First-principles data

We ran r²SCAN+rVV10 on La2NiSb4 (P-4m2) and found that its density ρ is 7.15 g cm⁻³ and its bulk modulus is 70.2 GPa.
We ran DFT-r2SCAN on C4HfSc5 (C2/m, #12) and found that its density ρ is 4.82 g cm⁻³, its energy relative to competing phases is 21 meV atom⁻¹, its E_coh is 6.38 eV per atom and its D(EF) is 0.19 per eV per atom.